Q: What does r2SCAN give for Fe6GaTl (P4/mmm, tetragonal) (-0.75% (001) biaxial strain)?
A: The net magnetization is 1.89 μB per atom.

Task: estimate the HSE06 result for C2Hf3 (R-3m, rhombohedral).
Answer: DOS within ~0.2 eV of E_F 0.402 states/eV per atom

Task: estimate the r2SCAN+rVV10 result for amorphous Ge32Se43S25 (at.%) (remark: a learned potential made the glass).
Answer: density ρ 3.61 g/cm3

Q: What does r2SCAN with HSE06 band edges give for Ti substituting for Al (Ti(Al)) in AlF6Y (Fm-3m, cubic)?
A: The lattice relaxation energy for hole capture by the 0 charge state is 1.71 eV, the ⟨ħω⟩ (h⁺ capture, initial q = 0) is 78 meV, the Huang–Rhys factor (lower bound) for hole capture in the 0 charge state is 21.8 and the emission bandwidth at 300 K for hole capture by a center of charge 0 is 0.90 eV.

Q: What does r2SCAN give for BaLa2Mg3 (P4/mmm, tetragonal)?
A: The imaginary part of the dielectric constant due to interband transitions at 0.5 eV is 64, the imaginary part of the dielectric constant due to interband transitions at 0.75 eV is 39, the imaginary part of the dielectric constant due to interband transitions at 1 eV is 31, the imaginary part of the dielectric constant due to interband transitions at 1.25 eV is 25, the imaginary part of the dielectric constant due to interband transitions at 1.5 eV is 21 and the imaginary part of the dielectric constant due to interband transitions at 2 eV is 14.

Task: estimate the r2SCAN+rVV10 result for As2AuSb2 (C2/m, monoclinic).
Answer: L* (CIELAB colour) 90, a* (CIELAB colour) 1, CIE b* 0.00 and C*_ab 1

Task: estimate the HSE06 result for the N-S pair (N(i)–S(O)) in monoclinic hafnium oxide (remark: S_O–N_i(+8) may not be converged; S_O–N_i can rearrange into a lower defect; the host may rearrange around S_O(+6); S_O(+6) may not be converged; N_i can rearrange into a lower defect; a level of S_O–N_i may be missing).
Answer: E_b (S(O)•••••• + N(i)•• -> (S(O)–N(i))••••••••, energy cost of separating the pair) -1.82 eV

Task: estimate the r2SCAN+U result for Rb2NiPdCl6 (Fm-3m).
Answer: Ni atomic magnetic moment μ(Ni) 1.54 μB, Pd atomic magnetic moment μ(Pd) -1.14 μB and Cl atomic magnetic moment μ(Cl) -0.05 μB

Q: What does r2SCAN shifted to the HSE06 gap give for AlS3Y (Pnma, orthorhombic)?
A: The n_∞ is 2.57, the ion-clamped dielectric constant is 6.63, the RI at 589 nm is 2.71, the static electronic birefringence is 0.042, the optical anisotropy Δn (589 nm) is 0.051 and the constringence is 16.

Q: What does r2SCAN+U give for CoO6PdY2 (P2_1/c, monoclinic) (for T = 300 K)?
A: The grain-interior phonon thermal conductivity parallel to a at 100 nm grain size is 3.7 W/m-K, the intragrain lattice thermal conductivity along b for a grain size of 100 nm is 4.2 W/m-K and the c-axis lattice thermal conductivity of a single 100 nm grain is 3.6 W/m-K.

Q: What does PBEsol give for a (100) thin film of Ga4LaTi2 (thickness ≈ 14 Å, indices referred to the ordered cell, Zn substituted for the outermost Ga)?
A: The work function φ is 4.40 eV.

Task: estimate the r2SCAN result for LaRuSc (P4/nmm, tetragonal).
Answer: electric field gradient V_zz at La 20.2 ×10²¹ V/m², lanthanum electric field gradient (EFG) asymmetry parameter 0.00, magnitude of the La quadrupole coupling constant 101 MHz, max. NQR freq. (La) 21.6 MHz, electric field gradient V_zz at Sc 2.13 ×10²¹ V/m² and scandium electric field gradient (EFG) asymmetry parameter 0.00

Task: estimate the MACE-MPA-0 (machine-learned potential) result for Hg2Mg2Se5Sn (R3m, rhombohedral).
Answer: lowest q = 0 optical phonon frequency ν_opt (minus sign if imaginary) -39.84 1/cm

Task: estimate the r2SCAN result for C3GaTi2Zr2 (P6_3/mmc, hexagonal).
Answer: Ga 4p-band center vs. E_F (occupied states) -2.11 eV, C 2p orbital occupancy per atom 3.3 and C 2p-band center vs. E_F (occupied states) -3.00 eV

Q: What does r2SCAN+U give for CoMg5O6 (C2/m, monoclinic) (for T = 300 K)?
A: The a-axis lattice thermal conductivity is 25 W/m-K, the κ_L,b is 23 W/m-K and the lattice thermal conductivity along the c axis is 25 W/m-K.

Q: What does r2SCAN give for CGeSc4Si (Cmcm, orthorhombic)?
A: The heat of formation is -0.83 eV/atom.

Q: What does PET-OMat-S (machine-learned potential) give for CuGa2Te4 (P-42m, tetragonal)?
A: The lowest q = 0 optical phonon frequency ν_opt (minus sign if imaginary) is 53.47 1/cm.

Task: estimate the r2SCAN result for Na2(HF2)F2 (P2/m).
Answer: distance between the nearest hydrogen and fluorine atoms 1.13 angstrom, closest F–F contact distance 1.95 angstrom and distance between the nearest sodium and fluorine atoms 2.24 angstrom

Task: estimate the r2SCAN+rVV10 result for BeHf8Te4 (I-42m, tetragonal).
Answer: theoretical bandgap 0.00 eV

Task: estimate the r2SCAN+rVV10 result for AcBrH2 (P-3m1, trigonal).
Answer: average volume per atom 20.7 Å³ per atom

Task: estimate the MACE-MPA-0 (machine-learned potential) result for Ca3PdZn8(100) surface (C2/m, monoclinic) (t_film = 13.1 Å).
Answer: E_surf 0.76 J m⁻²

Task: estimate the r2SCAN+U result for BaCrF8In2 (P-1, triclinic).
Answer: magnitude of the In quadrupole coupling constant 443 MHz, max. NQR freq. (In) 73.4 MHz, electric field gradient V_zz at Cr -2.07 ×10²¹ V/m², chromium electric field gradient (EFG) asymmetry parameter 0.51, magnitude of the Cr quadrupole coupling constant 7.50 MHz and max. NQR freq. (Cr) 3.91 MHz

Q: What does r2SCAN give for AlBa3N3 (P6_3/m, hexagonal) (for T = 300 K)?
A: The frequency below which phonons contribute 50% of κ_L is 34 1/cm and the frequency below which phonons contribute 90% of κ_L is 185 1/cm.

Task: estimate the r2SCAN result for Ba2O2Se2Sn (I4/mmm, tetragonal).
Answer: one-dimensional r.m.s. amplitude of vibration of barium atoms at 0 K 0.038 angstrom, one-dimensional r.m.s. amplitude of vibration of tin atoms at 0 K 0.034 angstrom, one-dimensional r.m.s. amplitude of vibration of oxygen atoms at 0 K 0.066 angstrom and one-dimensional r.m.s. amplitude of vibration of selenium atoms at 0 K 0.042 angstrom

Q: What does r2SCAN+rVV10 give for Ba2Ac2Te5 (Cmce)?
A: The Ba 5p orbital occupancy per atom is 6.0, the mean energy of the filled barium 5p states measured from the valence band edge is -13.10 eV, the Ac 6d orbital occupancy per atom is 2.0, the Ac 5f orbital occupancy per atom is 0.5, the mean energy of the filled actinium 5f states measured from the valence band edge is -2.46 eV and the Te 5s orbital occupancy per atom is 1.7.

Task: estimate the HSE06 + spin-orbit coupling result for holes in As2CaGa2 (P6_3/mmc, hexagonal).
Answer: largest ratio of power factor to scattering time at 600 K 6.1 ×10¹⁰ W/(m K² s) and largest ratio of power factor to scattering time at 900 K 11 ×10¹⁰ W/(m K² s)

Q: What does r2SCAN give for Al4EuRhSi2 (P4/mmm, tetragonal)?
A: The electric field gradient V_zz at Eu is 5.38 ×10²¹ V/m², the europium electric field gradient (EFG) asymmetry parameter is 0.00, the magnitude of the Eu quadrupole coupling constant is 117 MHz, the max. NQR freq. (Eu) is 35.2 MHz, the electric field gradient V_zz at Rh is -1.91 ×10²¹ V/m² and the rhodium electric field gradient (EFG) asymmetry parameter is 0.00.

Task: estimate the r2SCAN result for C3Nb4Y2Zn3 (C2/c, monoclinic).
Answer: heat of formation -0.54 eV/atom

Task: estimate the r2SCAN result for MgSi3 (P2_1/m, monoclinic).
Answer: density ρ 2.21 g/cm3, energy above the convex hull of competing phases 73 meV per atom, cohesive energy per atom 3.93 eV/atom and DOS(E_F) 0.04 per eV per atom

Task: estimate the r2SCAN result for CSbSiY4 (Cmcm, orthorhombic).
Answer: real part of the relative permittivity at 633 nm 7.9 and imaginary part of the dielectric function at 633 nm 12

Task: estimate the r2SCAN + spin-orbit coupling result for SrCuAlTe3 (P21/m).
Answer: valence-band spin splitting Δ_v 0.00 meV, linear spin-splitting coefficient for holes 0.00 eV Å, conduction-band spin splitting Δ_c 0.00 meV and CB spin-splitting coefficient α 0.00 eV Å

Task: estimate the r2SCAN result for F7NaRb2Zn2 (I4/mmm, tetragonal).
Answer: average Bader charge of Rb 0.90 e, average Bader charge of Na 0.93 e, average Bader charge of Zn 1.51 e and average Bader charge of F -0.82 e